Simulation summary

[HSE06] trigonal NaScCdF6 in P3: cell volume V = 101.0 Å³, number of atoms in the cell = 9
[r²SCAN] Remeika phase Ca3Rh4Sn13: unit cell volume (40 atoms) = 926.8 Å³, volume per atom = 23.17 Å³
[r²SCAN+rVV10] In3AlGeSiAs4 in Cm: cell volume = 507.8 Å³, number of formula units Z = 2, volume per atom = 25.39 Å³
[SevenNet-l3i5 (machine-learned potential)] VCrC in P-31m: unit cell volume (Z = 6) = 188.3 Å³